{"formula": "TiP₂ (titanium diphosphide)", "sg": "Cmc2₁, #36", "xc": "r²SCAN", "total spin moment [μB/formula unit]": 0.00}
{"formula": "Ti₂BS", "sg": "P3̄m1, #164", "xc": "GGA-PBE", "total spin moment [μB/formula unit]": 0.00}
{"formula": "GaCoMn₂", "sg": "Imm2, #44", "xc": "r²SCAN", "remark": "the magnetic order is undecided", "total spin moment [μB/formula unit]": 0.00}
{"formula": "Al₂Hf₂Sc", "sg": "P4/mbm, #127", "xc": "r²SCAN", "total spin moment [μB/formula unit]": 0.4}